Simulation summary

Compound & Symmetry & System & Theory & net magnetization [μB per atom] \\
\hline
SnCo$_2$U$_2$(1 0 0) surface & P4/mbm & 10.8 Å film & DFT-LDA & 0.19 \\